At the DFT-r2SCAN level, LaIrSi-type BaPtAs shows a cell volume of 309.4 Å³, a number of atoms in the cell of 12 and a volume per atom of 25.78 Å³.
At the revTPSS level, elemental ruthenium shows a unit cell volume of 26.95 Å³, a number of atoms in the cell of 2 and a volume per atom of 13.47 Å³.
At the revTPSS level, Ag9 Au2 Mn1 (No. 123) shows a unit cell volume of 199.1 Å³, a number of atoms in the cell of 12 and a volume per atom of 16.59 Å³.
At the DFT-HSE06 level, Ba4Zn2As3P (Cm) shows a volume of the unit cell of 604.7 Å³ and a number of formula units Z of 2.
According to SevenNet-l3i5 (machine-learned potential), ScTaS2 (P-3m1) has a cell volume V (Z = 1) of 65.51 Å³.
According to MACE-MPA-0 (machine-learned potential), Br1 I1 Na2 O6 (No. 4) has a conventional cell volume of 327.4 Å³ and a number of formula units Z of 2.
According to DFT-r2SCAN, As2 Cr1 Mn1 (No. 164) has a conventional cell volume of 69.52 Å³ and a number of formula units Z of 1.
At the HSE06+D3(BJ) level, Hf2 S1 Se5 Sn1 (No. 156) shows a unit-cell volume of 212.8 Å³, a number of atoms in the cell of 9 and a volume per atom of 23.64 Å³.
According to DFT-PBEsol, Al1 B4 N5 (No. 82) has a cell volume V (Z = 2) of 133.6 Å³ and a volume per atom of 6.679 Å³.
According to DFT-r2SCAN, Cu1 Hf1 Ru1 Si2 (No. 119) has a cell volume V (10 atoms) of 145.1 Å³ and a volume per atom of 14.51 Å³.
At the MACE-MPA-0+D3(BJ) (machine-learned potential) level, Br2 Ca1 Cl1 Cs1 (No. 65) shows a conventional cell volume (Z = 4) of 695.0 Å³.
According to r²SCAN+U, Fe2 La1 O6 Pr1 (No. 26) has a unit cell volume (Z = 2) of 243.0 Å³.
At the BEEF-vdW level, S1 Se1 Sn2 (No. 141) shows a unit cell volume of 437.2 Å³ and a number of formula units Z of 4.
At the DFT-r2SCAN level, ScCuPtSn (F-43m) shows a cell volume V of 271.6 Å³ and a number of atoms in the cell of 16.
At the DFT-PBEsol level, Li6NBi (P-6m2) shows a volume of the conventional unit cell of 119.9 Å³, a number of formula units Z of 1 and a volume per atom of 14.98 Å³.
According to DFT-PBEsol, Cu1 Sc2 Si2 (No. 127) has a volume of the unit cell of 161.4 Å³ and a number of formula units Z of 2.
According to PET-OMat-S (machine-learned potential), ordered Hg0.5Zn0.5Te (No. 156) has a unit cell volume (12 atoms) of 397.9 Å³.
According to DFT-PBE, B4 Pb2 Pu3 Rh9 (No. 191) has a unit cell volume (Z = 1) of 285.3 Å³ and a volume per atom of 15.85 Å³.
According to DFT-PBE, LiMgAlF6 (P-31c) has a cell volume V of 184.1 Å³ and a number of atoms in the cell of 18.
According to WC, Ag5 Li3 (No. 123) has a unit cell volume (Z = 1) of 136.6 Å³.
At the optPBE-vdW level, Ca1 Cs2 S4 Zn2 (No. 12) shows a cell volume (18 atoms) of 490.2 Å³.
According to r²SCAN+rVV10, Ti4C3Sb2 (P63/mmc) has a unit cell volume of 270.2 Å³ and a number of formula units Z of 2.
According to DFT-PBEsol, ordered Ti0.5Hf0.5O2 (No. 216) has a volume of the conventional unit cell of 644.6 Å³ and a number of atoms in the cell of 24.
At the r²SCAN+U+rVV10 level, Cl6 Cs2 Mn1 Pd1 (No. 123) shows a cell volume (Z = 1) of 256.2 Å³.
At the DFT-r2SCAN level, Ge1 Li2 Ni3 (No. 166) shows a unit-cell volume (hexagonal axes, Z = 3) of 227.3 Å³.
According to DFT-PBEsol, FeSi-type PtAl has a volume of the unit cell (Z = 4) of 115.4 Å³.
According to PET-MAD-S 1.6 (machine-learned potential), CaHgGe (P63/mmc) has a conventional cell volume (Z = 2) of 146.3 Å³.
At the PET-OMat-S+D3(BJ) (machine-learned potential) level, O4 Sn1 Ti1 (No. 119) shows a unit-cell volume (Z = 2) of 154.6 Å³ and a volume per atom of 12.88 Å³.
According to DFT-PBEsol, Ba2 O6 Sn1 Ti1 (No. 123) has a cell volume of 133.2 Å³ and a number of atoms in the cell of 10.
At the DFT-PBEsol level, zinc-blende GaAs (F-43m) shows a volume of the conventional unit cell (Z = 4) of 181.7 Å³.
According to DFT-HSE06, Ni4 Pt5 Rh1 (No. 123) has a conventional cell volume of 137.9 Å³ and a number of atoms in the cell of 10.
According to rMS-RPBEl, CsAgZnSe2 (I-4m2) has a unit cell volume (10 atoms) of 287.4 Å³.